crystal & space group & system & theory & remark & result \\
\hline
Ag$_2$ZnGeSe$_4$ & I-4 & hole transport & HSE06+SOC & - & (PF/τ)_max (300 K, abs(S) ≥ 100 μV/K) 7.3 ×10¹⁰ W/(m K² s) \\
CuBSeS & Cc & hole transport & HSE06+SOC & - & (S²σ/τ)_max at T = 300 K 5.9 ×10¹⁰ W/(m K² s); (S²σ/τ)_max at T = 600 K 24 ×10¹⁰ W/(m K² s); (S²σ/τ)_max at T = 900 K 44 ×10¹⁰ W/(m K² s) \\
rhombohedral Bi$_2$Se$_3$ & - & free carriers (electrons) & r²SCAN+SOC & The undoped crystal's own electrons and holes change the coefficient by 10 μV/K or more up to 10¹⁸ per cm³ at 300 K, up to 10¹⁹ at 600 K and up to 10¹⁹ at 900 K, and the second set's often at heavier doping and lower temperature too. Those values hang on the gap, and on giving electrons and holes the same relaxation time. r2SCAN usually makes a gap too narrow. HSE06 gives these bands a gap of 0.09 eV & (PF/τ)_max (300 K, abs(S) ≥ 100 μV/K) 1.6 ×10¹⁰ W/(m K² s); (PF/τ)_max (600 K, abs(S) ≥ 100 μV/K) 6.7 ×10¹⁰ W/(m K² s) \\
Sr$_2$MgBi$_2$ & Cmc2$_1$ & free carriers (electrons) & r²SCAN+SOC & The undoped crystal's own electrons and holes change the coefficient by 10 μV/K or more up to 10¹⁸ per cm³ at 600 K and up to 10¹⁹ at 900 K, and the second set's often at heavier doping and lower temperature too. Those values hang on the gap, and on giving electrons and holes the same relaxation time. r2SCAN usually makes a gap too narrow. HSE06 gives these bands a gap of 0.47 eV & (PF/τ)_max (900 K, abs(S) ≥ 100 μV/K) 20 ×10¹⁰ W/(m K² s) \\
BaTe2F10 & C2/c & holes & HSE06+SOC & - & (S²σ/τ)_max at T = 300 K 18 ×10¹⁰ W/(m K² s); (S²σ/τ)_max at T = 600 K 21 ×10¹⁰ W/(m K² s); (S²σ/τ)_max at T = 900 K 21 ×10¹⁰ W/(m K² s) \\
GeTa$_2$O$_6$ & Cc & free carriers (electrons) & HSE06+SOC & - & (S²σ/τ)_max at T = 300 K 17 ×10¹⁰ W/(m K² s); (S²σ/τ)_max at T = 600 K 23 ×10¹⁰ W/(m K² s); (S²σ/τ)_max at T = 900 K 26 ×10¹⁰ W/(m K² s) \\
K$_2$SrCdSb$_2$ & Pmc2$_1$ & free carriers (electrons) & r²SCAN+SOC & The undoped crystal's own electrons and holes change the coefficient by 10 μV/K or more up to 10¹⁸ per cm³ at 900 K, and the second set's often at heavier doping and lower temperature too. Those values hang on the gap, and on giving electrons and holes the same relaxation time. r2SCAN usually makes a gap too narrow. HSE06 gives these bands a gap of 0.73 eV & (PF/τ)_max (300 K, abs(S) ≥ 100 μV/K) 1.5 ×10¹⁰ W/(m K² s); (PF/τ)_max (600 K, abs(S) ≥ 100 μV/K) 4.5 ×10¹⁰ W/(m K² s); (PF/τ)_max (900 K, abs(S) ≥ 100 μV/K) 13 ×10¹⁰ W/(m K² s) \\
CsSnF3 & Pnma & electrons & HSE06+SOC & - & (S²σ/τ)_max at T = 300 K 9.3 ×10¹⁰ W/(m K² s); (S²σ/τ)_max at T = 600 K 25 ×10¹⁰ W/(m K² s); (S²σ/τ)_max at T = 900 K 35 ×10¹⁰ W/(m K² s) \\
InS & R3m & hole transport & HSE06+SOC & - & (S²σ/τ)_max at T = 300 K 6.6 ×10¹⁰ W/(m K² s); (S²σ/τ)_max at T = 600 K 16 ×10¹⁰ W/(m K² s); (S²σ/τ)_max at T = 900 K 26 ×10¹⁰ W/(m K² s) \\
Li$_4$MoO$_5$ & P-1 & free carriers (electrons) & r²SCAN+SOC & - & (S²σ/τ)_max at T = 300 K 14 ×10¹⁰ W/(m K² s); (S²σ/τ)_max at T = 600 K 16 ×10¹⁰ W/(m K² s); (S²σ/τ)_max at T = 900 K 15 ×10¹⁰ W/(m K² s) \\
Na2SnGe2O6(OH)2 & P-1 & electrons & r²SCAN+SOC & - & (S²σ/τ)_max at T = 300 K 2.7 ×10¹⁰ W/(m K² s); (S²σ/τ)_max at T = 600 K 7.2 ×10¹⁰ W/(m K² s); (S²σ/τ)_max at T = 900 K 12 ×10¹⁰ W/(m K² s) \\
KYTe2 & R-3m & electrons & HSE06+SOC & - & (S²σ/τ)_max at T = 300 K 13 ×10¹⁰ W/(m K² s); (S²σ/τ)_max at T = 600 K 36 ×10¹⁰ W/(m K² s); (S²σ/τ)_max at T = 900 K 64 ×10¹⁰ W/(m K² s) \\
Ag2CdSiTe3Se & Cm & electrons & r²SCAN+SOC & The undoped crystal's own electrons and holes change the coefficient by 10 μV/K or more up to 10¹⁸ per cm³ at 900 K, and the second set's often at heavier doping and lower temperature too. Those values hang on the gap, and on giving electrons and holes the same relaxation time. r2SCAN usually makes a gap too narrow. HSE06 gives these bands a gap of 1.01 eV & (PF/τ)_max (300 K, abs(S) ≥ 100 μV/K) 1.2 ×10¹⁰ W/(m K² s); (PF/τ)_max (600 K, abs(S) ≥ 100 μV/K) 7.7 ×10¹⁰ W/(m K² s); (PF/τ)_max (900 K, abs(S) ≥ 100 μV/K) 23 ×10¹⁰ W/(m K² s) \\
BiSbTe & Pnma & free carriers (electrons) & r²SCAN+SOC & The undoped crystal's own electrons and holes change the coefficient by 10 μV/K or more up to 10²⁰ per cm³ at 300 K, up to 10²⁰ at 600 K and up to 10²⁰ at 900 K, and the second set's often at heavier doping and lower temperature too. Those values hang on the overlap, and on giving electrons and holes the same relaxation time. r2SCAN can close a real gap. HSE06 gives these bands no gap & (PF/τ)_max (900 K, abs(S) ≥ 100 μV/K) 54 ×10¹⁰ W/(m K² s) \\
NaYMgWO$_6$ & P2$_1$ & hole transport & r²SCAN+SOC & The holes are so heavy that they may hop rather than move in bands, which the calculation assumes & (S²σ/τ)_max at T = 300 K 9.0 ×10¹⁰ W/(m K² s); (S²σ/τ)_max at T = 600 K 10 ×10¹⁰ W/(m K² s); (S²σ/τ)_max at T = 900 K 9.9 ×10¹⁰ W/(m K² s) \\
LaInGeS$_4$ & P2$_1$ & free carriers (electrons) & HSE06+SOC & - & (S²σ/τ)_max at T = 300 K 10 ×10¹⁰ W/(m K² s); (S²σ/τ)_max at T = 600 K 19 ×10¹⁰ W/(m K² s); (S²σ/τ)_max at T = 900 K 25 ×10¹⁰ W/(m K² s) \\
LuYO2(O2) & Cm & electrons & r²SCAN+SOC & - & (S²σ/τ)_max at T = 300 K 26 ×10¹⁰ W/(m K² s); (S²σ/τ)_max at T = 600 K 44 ×10¹⁰ W/(m K² s); (S²σ/τ)_max at T = 900 K 51 ×10¹⁰ W/(m K² s) \\
Na$_4$TeO$_5$ & P-1 & free carriers (electrons) & HSE06+SOC & - & (S²σ/τ)_max at T = 300 K 2.8 ×10¹⁰ W/(m K² s); (S²σ/τ)_max at T = 600 K 7.6 ×10¹⁰ W/(m K² s); (S²σ/τ)_max at T = 900 K 13 ×10¹⁰ W/(m K² s) \\
Ag$_2$Al$_2$Te$_3$S & C2 & hole transport & HSE06+SOC & - & (S²σ/τ)_max at T = 300 K 13 ×10¹⁰ W/(m K² s); (S²σ/τ)_max at T = 600 K 26 ×10¹⁰ W/(m K² s); (S²σ/τ)_max at T = 900 K 32 ×10¹⁰ W/(m K² s) \\
CsLuS$_2$ & R-3m & hole transport & r²SCAN+SOC & - & (S²σ/τ)_max at T = 300 K 7.9 ×10¹⁰ W/(m K² s); (S²σ/τ)_max at T = 600 K 26 ×10¹⁰ W/(m K² s); (S²σ/τ)_max at T = 900 K 47 ×10¹⁰ W/(m K² s) \\
InAl$_2$As$_3$ & Cc & hole transport & HSE06+SOC & - & (S²σ/τ)_max at T = 300 K 9.0 ×10¹⁰ W/(m K² s); (S²σ/τ)_max at T = 600 K 31 ×10¹⁰ W/(m K² s); (S²σ/τ)_max at T = 900 K 57 ×10¹⁰ W/(m K² s) \\
Ti$_3$Ni$_4$Bi$_2$Sb$_2$ & I-42m & free carriers (electrons) & r²SCAN+SOC & The undoped crystal's own electrons and holes change the coefficient by 10 μV/K or more up to 10¹⁹ per cm³ at 600 K and up to 10²⁰ at 900 K, and the second set's often at heavier doping and lower temperature too. Those values hang on the gap, and on giving electrons and holes the same relaxation time. HSE06 gives these bands a gap of 0.63 eV & (PF/τ)_max (300 K, abs(S) ≥ 100 μV/K) 13 ×10¹⁰ W/(m K² s) \\
BaAl$_2$Si$_2$ & I4/mmm & hole transport & r²SCAN+SOC & The undoped crystal's own electrons and holes change the coefficient by 10 μV/K or more up to 10²¹ per cm³ at 300 K, up to 10²¹ at 600 K and up to 10²¹ at 900 K, and the second set's often at heavier doping and lower temperature too. Those values hang on the overlap, and on giving electrons and holes the same relaxation time. r2SCAN can close a real gap. HSE06 gives these bands no gap & (S²σ/τ)_max at T = 300 K 0.12 ×10¹⁰ W/(m K² s); (S²σ/τ)_max at T = 600 K 0.11 ×10¹⁰ W/(m K² s); (S²σ/τ)_max at T = 900 K 0.74 ×10¹⁰ W/(m K² s) \\
AgAlGeO$_4$ & I-4 & hole transport & HSE06+SOC & - & (S²σ/τ)_max at T = 300 K 23 ×10¹⁰ W/(m K² s); (S²σ/τ)_max at T = 600 K 29 ×10¹⁰ W/(m K² s); (S²σ/τ)_max at T = 900 K 26 ×10¹⁰ W/(m K² s) \\
TiSn$_2$O$_6$ & P4$_2$/mnm & free carriers (electrons) & r²SCAN+SOC & - & (S²σ/τ)_max at T = 300 K 5.0 ×10¹⁰ W/(m K² s); (S²σ/τ)_max at T = 600 K 16 ×10¹⁰ W/(m K² s); (S²σ/τ)_max at T = 900 K 27 ×10¹⁰ W/(m K² s) \\
PbCdOCl$_2$ & P2$_1$/c & free carriers (electrons) & r²SCAN+SOC & - & (S²σ/τ)_max at T = 300 K 7.8 ×10¹⁰ W/(m K² s); (S²σ/τ)_max at T = 600 K 15 ×10¹⁰ W/(m K² s); (S²σ/τ)_max at T = 900 K 17 ×10¹⁰ W/(m K² s) \\
Pt$_5$TlAs & P4/mmm & free carriers (electrons) & r²SCAN+SOC & The undoped crystal's own electrons and holes change the coefficient by 10 μV/K or more up to 10²¹ per cm³ at 300 K, up to 10²¹ at 600 K and up to 10²¹ at 900 K, and the second set's often at heavier doping and lower temperature too. Those values hang on the overlap, and on giving electrons and holes the same relaxation time. r2SCAN can close a real gap. HSE06 gives these bands no gap & (S²σ/τ)_max at T = 300 K 0.68 ×10¹⁰ W/(m K² s); (S²σ/τ)_max at T = 600 K 3.9 ×10¹⁰ W/(m K² s); (S²σ/τ)_max at T = 900 K 7.9 ×10¹⁰ W/(m K² s) \\
Bi$_2$OS$_2$ & P4/nmm & free carriers (electrons) & r²SCAN+SOC & The undoped crystal's own electrons and holes change the coefficient by 10 μV/K or more up to 10¹⁸ per cm³ at 600 K and up to 10¹⁹ at 900 K, and the second set's often at heavier doping and lower temperature too. Those values hang on the gap, and on giving electrons and holes the same relaxation time. r2SCAN usually makes a gap too narrow. HSE06 gives these bands a gap of 0.64 eV & (S²σ/τ)_max at T = 300 K 14 ×10¹⁰ W/(m K² s); (S²σ/τ)_max at T = 600 K 26 ×10¹⁰ W/(m K² s); (S²σ/τ)_max at T = 900 K 39 ×10¹⁰ W/(m K² s) \\
BiCu$_2$AlSe$_4$ & I-42m & free carriers (electrons) & r²SCAN+SOC & The undoped crystal's own electrons and holes change the coefficient by 10 μV/K or more up to 10¹⁹ per cm³ at 300 K, up to 10²⁰ at 600 K and up to 10²⁰ at 900 K, and the second set's often at heavier doping and lower temperature too. Those values, of which some even have their sign reversed, hang on the gap, and on giving electrons and holes the same relaxation time. r2SCAN usually makes a gap too narrow. HSE06 gives these bands a gap of 0.38 eV & (PF/τ)_max (600 K, abs(S) ≥ 100 μV/K) 12 ×10¹⁰ W/(m K² s) \\
K$_2$SiP$_2$ & Ibam & hole transport & r²SCAN+SOC & - & (S²σ/τ)_max at T = 300 K 11 ×10¹⁰ W/(m K² s); (S²σ/τ)_max at T = 600 K 22 ×10¹⁰ W/(m K² s); (S²σ/τ)_max at T = 900 K 29 ×10¹⁰ W/(m K² s) \\
La6WO12 & R-3 & electrons & HSE06+SOC & The electrons are so heavy that they may hop rather than move in bands, which the calculation assumes & (S²σ/τ)_max at T = 300 K 3.4 ×10¹⁰ W/(m K² s); (S²σ/τ)_max at T = 600 K 2.3 ×10¹⁰ W/(m K² s); (S²σ/τ)_max at T = 900 K 1.7 ×10¹⁰ W/(m K² s) \\
calcium ferrite-type MgAl$_2$O$_4$ & - & hole transport & r²SCAN+SOC & - & (S²σ/τ)_max at T = 300 K 22 ×10¹⁰ W/(m K² s); (S²σ/τ)_max at T = 600 K 34 ×10¹⁰ W/(m K² s); (S²σ/τ)_max at T = 900 K 38 ×10¹⁰ W/(m K² s) \\